Calculated properties

SrPdCdCu in F-43m, no. 216 was studied in SevenNet-0 (machine-learned potential), where its unit cell volume equals 343.0 Å³ and its number of formula units Z equals 4.
Within MS0, CaAg2GeS4 in I222, no. 23 is found to have a unit cell volume of 361.9 Å³ and a number of formula units Z of 2.
Hf2CN in C2/m, no. 12 was studied in PET-OMat-S (machine-learned potential), where its unit cell volume (Z = 4) equals 193.8 Å³.
Zr7P4O8 in P-1, no. 2 was studied in SevenNet-l3i5 (machine-learned potential), where its unit cell volume equals 309.6 Å³ and its number of formula units Z equals 1.
Within DFT (PBEsol), Hf3Au in P4/mmm, no. 123 is found to have a unit cell volume (Z = 1) of 80.91 Å³ and a volume per atom of 20.23 Å³.
NaLiS in P4/nmm was studied in r2SCAN+rVV10, where its unit cell volume equals 103.3 Å³ and its number of formula units Z equals 2.
Within HSEsol, Mg6CdAl in P4/mmm is found to have a unit cell volume of 168.2 Å³ and a number of atoms in the cell of 8.
Within r2SCAN meta-GGA, TiOsSb in P31m, no. 157 is found to have a unit cell volume (Z = 3) of 163.8 Å³.
Within DFT (PBEsol), LuAlSi2 in P-3m1, no. 164 is found to have a unit cell volume (8 atoms) of 146.5 Å³.
Within r2SCAN meta-GGA, Pd2Ga in C2/m, no. 12 is found to have a unit cell volume of 176.5 Å³ and a number of atoms in the cell of 12.
Within DFT (PBEsol), AgSeVO5 in Pbcm, no. 57 is found to have a unit cell volume (Z = 4) of 423.0 Å³.
TaHf3C4 in Pm-3m, no. 221 was studied in MACE-MPA-0 (machine-learned potential), where its unit cell volume equals 97.28 Å³ and its number of atoms in the cell equals 8.
Within r2SCAN+U, NiZr2O5 in Pnma, no. 62 is found to have a unit cell volume of 406.7 Å³ and a number of formula units Z of 4.
Within r2SCAN meta-GGA, Rb2Au(HF2)F4 in I4/mmm, no. 139 is found to have a unit cell volume (20 atoms) of 321.0 Å³.
Within vdW-DF2, BSi2As in I-42d is found to have a unit cell volume (16 atoms) of 279.3 Å³.
Within r2SCAN meta-GGA, antiperovskite Mn3AgN is found to have a unit cell volume (5 atoms) of 65.15 Å³.
Within HSE06 hybrid DFT, Au3NbSeS2Te in Cm, no. 8 is found to have a unit cell volume of 444.6 Å³ and a number of formula units Z of 2.
Lu2Mn6O9 in Cmcm, no. 63 was studied in r2SCAN+U, where its unit cell volume (Z = 4) equals 795.6 Å³ and its volume per atom equals 11.70 Å³.
GeC7 in P-43m, no. 215 was studied in DFT (PBE), where its unit cell volume (8 atoms) equals 57.95 Å³.
Within DFT (PBEsol), K2InBiI6 in R3, no. 146 is found to have a unit cell volume (hexagonal axes, Z = 3) of 1355 Å³.
InGaAlSb3 in Cm, no. 8 was studied in PBE+D3, where its unit cell volume equals 763.8 Å³ and its number of atoms in the cell equals 24.
Within PET-OMat-S+D3(BJ) (machine-learned potential), BiSb3S2Te4 in R3m is found to have a unit cell volume (hexagonal axes, Z = 3) of 884.0 Å³.
SrMgPt4Sn2 in R-3m was studied in SevenNet-l3i5 (machine-learned potential), where its unit cell volume (hexagonal axes) equals 500.3 Å³ and its number of atoms in the cell equals 24.
Ti4GeAsN2 in P-6m2, no. 187 was studied in r2SCAN meta-GGA, where its unit cell volume (8 atoms) equals 102.6 Å³.